DFT results

We ran r2SCAN meta-GGA on CaCdZnS3 (space group Cm) and found that its avg. NN distance at the Ca site (4 neighbors) is 2.702 Å.